We ran r2SCAN+rVV10 on Y₆As₂TeSe₃ (space group C2/m) and found that its nearest neighbours (Y–Se) is 2.81 Å, its nearest neighbours (Y–As) is 2.82 Å and its nearest neighbours (Y–Te) is 3.03 Å.